Computed values

We ran r2SCAN meta-GGA on Tl2Ca2RuO6 (space group C2/m) and found that its energy above hull is 105 meV/atom, its cohesive energy is 4.61 eV/atom, its states at Fermi level is 0.15 per eV per atom, its unenhanced Sommerfeld coefficient is 3.8 mJ/(mol K²), its density is 6.55 g/cm³ and its formation energy with spin-orbit coupling is -1.710 eV/atom.
When hexagonal EuCuP (space group P63/mmc) is calculated with r2SCAN meta-GGA, the energy above hull is 0.0 meV/atom, the cohesive energy is 4.18 eV/atom, the states at Fermi level is 0.42 per eV per atom, the unenhanced Sommerfeld coefficient is 3.00 mJ/(mol K²) and the density is 7.03 g/cm³.
When ScTiRh4Al2 (space group P4/mmm) is calculated with r2SCAN meta-GGA, the energy above hull is 0.0 meV/atom, the cohesive energy is 5.83 eV/atom, the states at Fermi level is 0.48 per eV per atom, the unenhanced Sommerfeld coefficient is 8.96 mJ/(mol K²) and the density is 8.06 g/cm³.
When tetragonal Ca2Pt3AuGe4 (space group P-4m2) is calculated with r2SCAN meta-GGA, the energy above hull is 21 meV/atom, the cohesive energy is 4.75 eV/atom, the states at Fermi level is 0.37 per eV per atom, the unenhanced Sommerfeld coefficient is 8.7 mJ/(mol K²), the density is 9.97 g/cm³ and the formation energy with spin-orbit coupling is -0.732 eV/atom.
We ran r2SCAN meta-GGA on monoclinic BaNiHfS3 (space group P21/m) and found that its energy above hull is 81 meV/atom, its cohesive energy is 5.35 eV/atom, its states at Fermi level is 0.14 per eV per atom, its unenhanced Sommerfeld coefficient is 1.98 mJ/(mol K²), its density is 6.09 g/cm³ and its formation energy with spin-orbit coupling is -1.700 eV/atom.
We ran r2SCAN meta-GGA on monoclinic SrCu3Si2 (space group C2/m) and found that its energy above hull is 54 meV/atom, its cohesive energy is 4.08 eV/atom, its states at Fermi level is 0.40 per eV per atom, its unenhanced Sommerfeld coefficient is 5.70 mJ/(mol K²) and its density is 5.55 g/cm³.
We ran r²SCAN+rVV10 on trigonal Ca2EuP2 (space group P-3m1) and found that its energy above hull is 25 meV/atom, its cohesive energy is 4.12 eV/atom, its states at Fermi level is 0.11 per eV per atom, its unenhanced Sommerfeld coefficient is 1.30 mJ/(mol K²) and its density is 3.59 g/cm³.
We ran r2SCAN meta-GGA on cubic ordered Hf0.5Ti0.5Ni2 (space group F-43m) and found that its energy above hull is 74 meV/atom, its cohesive energy is 5.35 eV/atom, its states at Fermi level is 0.83 per eV per atom, its unenhanced Sommerfeld coefficient is 5.85 mJ/(mol K²), its density is 9.93 g/cm³ and its formation energy with spin-orbit coupling is -0.406 eV/atom.
When monoclinic K2RaPb4 (space group C2/c) is calculated with r2SCAN meta-GGA, the energy above hull is 12 meV/atom, the cohesive energy is 2.51 eV/atom, the states at Fermi level is 0.15 per eV per atom, the unenhanced Sommerfeld coefficient is 2.52 mJ/(mol K²), the density is 6.83 g/cm³ and the formation energy with spin-orbit coupling is -0.483 eV/atom.
We ran r2SCAN meta-GGA on rhombohedral SrNiZnGa (space group R3m) and found that its energy above hull is 36 meV/atom, its cohesive energy is 3.04 eV/atom, its states at Fermi level is 0.46 per eV per atom, its unenhanced Sommerfeld coefficient is 4.28 mJ/(mol K²) and its density is 5.57 g/cm³.
We ran r2SCAN meta-GGA on hexagonal MgMnAl9 (space group P63/mmc) and found that its energy above hull is 149 meV/atom, its cohesive energy is 3.33 eV/atom, its states at Fermi level is 0.48 per eV per atom, its unenhanced Sommerfeld coefficient is 12.3 mJ/(mol K²) and its density is 2.77 g/cm³.
When rhombohedral CaCu6Ga12 (space group R-3m) is calculated with r2SCAN meta-GGA, the energy above hull is 124 meV/atom, the cohesive energy is 3.20 eV/atom, the states at Fermi level is 0.27 per eV per atom, the unenhanced Sommerfeld coefficient is 12.3 mJ/(mol K²) and the density is 6.79 g/cm³.